| Crystal | Symmetry | System | Method | Remark | Result |
|---|---|---|---|---|---|
| cubic Nd₃Au₃Bi₄ | I-43d | - | r²SCAN+rVV10 | - | rms displacement along one axis at 0 K (Nd) 0.037 Å; rms displacement along one axis at 0 K (Au) 0.036 Å; rms displacement along one axis at 0 K (Bi) 0.033 Å |
| orthorhombic KIn₂Sn₂Br₇ | Imm2 | - | r²SCAN+rVV10 shifted to the HSE06 gap | - | refractive index at long wavelengths 2.36; electronic permittivity 5.58; refractive index at 589 nm 2.95; birefringence at long wavelengths 0.154; birefringence at 589 nm 0.351; onset of direct absorption at 1 per μm 2.02 eV |
| CoRhGe | P4/nmm | - | r2SCAN | metallic, and in good metals electrons carry most of the heat | bulk over shear modulus 3.68; longitudinal sound speed 5.25 km/s; transverse sound speed 2.34 km/s; mean sound speed 2.64 km/s; Debye temperature 332 K; minimum lattice thermal conductivity 0.98 W/(m K) |
| rhombohedral CsAlH | R-3m | - | r²SCAN+rVV10 shifted to the HSE06 gap | - | computed onset above band gap 0.06 eV; onset of direct absorption at 10 per μm 1.02 eV; direct absorption at 589 nm 32 per μm; efficiency of an ideal solar cell 0.5 μm thick by direct absorption 8.0 % |
| NiMn5O12 | C2/m | - | HSE06 | - | sizes of the largest moments within atomic spheres (Mn) 2.69 μB |
| orthorhombic V₂B | Fddd | - | r2SCAN | - | colour CIELAB (L*) 81; colour CIELAB (a*) -1; colour CIELAB (b*) 2; colour CIELAB (C*) 2 |
| hexagonal RbAgTe | P-6m2 | - | r2SCAN | - | volume 34.8 Å³/atom |
| orthorhombic Cu₂SiS₃ | Cmc2₁ | (001) biaxial strain, ε_∥ = -3%, ε_⊥ = 0 | r2SCAN | - | lowest optical phonon at the zone centre (negative if imaginary) 70.46 cm⁻¹ |
| monoclinic AgZnGaSe₃ | Cm | T = 300 K | r²SCAN+rVV10 | - | lattice thermal conductivity 1.9 W/(m K); isotopically pure lattice thermal conductivity 1.9 W/(m K); lattice thermal conductivity in 100 nm grains 1.3 W/(m K); lattice thermal diffusivity 1.1 mm²/s; isochoric heat capacity 1.65 MJ/(m³ K); heat capacity weighted anharmonic linewidth percent of frequency 3.4 |
| PaU4O10 | I4/m | - | HSE06 | - | computed gap of one spin 5.47 eV |
| triclinic C₁₄H₁₃N₃ | P-1 | - | r²SCAN+rVV10 | - | mean electron mass 7.00 m_e |
| trigonal SrMgZn₂Ge₂ | P-3m1 | -1.6% (0001) biaxial strain | PET-MAD-S 1.6 (machine-learned potential) | without LO-TO splitting | top optical phonon 238 cm-1 |
| tetragonal MgGaAlTe₄ | I-4 | T = 300 K | r²SCAN+rVV10 | - | lattice thermal conductivity (a) 4.3 W/(m K); lattice thermal conductivity (b) 4.3 W/(m K); lattice thermal conductivity (c) 5.7 W/(m K) |
| monoclinic GaAl₃AsP₂Sb | Cm | - | r2SCAN | - | volume 23.1 Å³/atom |
| hexagonal Mg₄Rh₂GaSi | P-6m2 | - | r2SCAN | metallic, and in good metals electrons carry most of the heat | bulk over shear modulus 1.94; longitudinal sound speed 5.69 km/s; transverse sound speed 3.14 km/s; mean sound speed 3.50 km/s; Debye temperature 404 K; minimum lattice thermal conductivity 1.0 W/(m K) |
| monoclinic SrRuO₃ | P2₁/m | T = 300 K | r2SCAN | - | median free path (heat carriers) 30 nm; median speed (heat carriers) 3.1 km/s; median lifetime (heat carriers) 9.0 ps |